compound  space group  method  mean atomic volume [Å³/atom]
HfWZn₄  No. 216  LDA  14.0
Cs₄S₄V  No. 137  r²SCAN+rVV10  35.8
Ge₂MoSiTi₃W₂  No. 38  LDA  14.9
ZrPd6Al5  Cmmm  r2SCAN  15.0